{"compound": "Au2TiIn", "space_group": "Fm-3m", "method": "r²SCAN", "minimum Au–In interatomic distance [angstrom]": 2.86, "minimum Au–Ti interatomic distance [angstrom]": 2.86}
{"compound": "Au1 In1 Sn1", "space_group": "I4/mmm", "method": "MACE-MPA-0 (machine-learned potential)", "E_f [eV per atom]": -0.10}